r²SCAN gives Hf6C [P-31m] a shortest Hf–C distance of 2.26 Å. r²SCAN gives Ba3EuNb2O9 [P-3m1] a shortest Nb–O distance of 1.92 Å, a shortest Eu–O distance of 2.33 Å and a shortest Ba–O distance of 2.92 Å. r²SCAN gives Zr4PN3 [P63/mmc] a shortest Zr–N distance of 2.27 Å and a shortest Zr–P distance of 2.63 Å. r²SCAN predicts that InPt2Mg8 [C2/m] has a shortest Mg–Pt distance of 2.64 Å and a shortest Mg–In distance of 2.94 Å.